NiSc3Si3 in C2/m / r²SCAN / square root of the a-axis mean-square displacement of Sc at 298 K 0.072 Å / rms displacement u_rms of Sc along [010] at T = 298 K 0.072 Å / rms vibrational amplitude of scandium in the c direction at 298 K 0.071 Å / square root of the a-axis mean-square displacement of Ni at 298 K 0.077 Å / rms displacement u_rms of Ni along [010] at T = 298 K 0.075 Å / rms vibrational amplitude of nickel in the c direction at 298 K 0.100 Å
CrSbS3 in Pnma / r2SCAN+rVV10 / square root of the a-axis mean-square displacement of Cr at 298 K 0.082 Å / rms displacement u_rms of Cr along [010] at T = 298 K 0.075 Å / rms vibrational amplitude of chromium in the c direction at 298 K 0.085 Å / square root of the a-axis mean-square displacement of Sb at 298 K 0.103 Å / rms displacement u_rms of Sb along [010] at T = 298 K 0.088 Å / rms vibrational amplitude of antimony in the c direction at 298 K 0.138 Å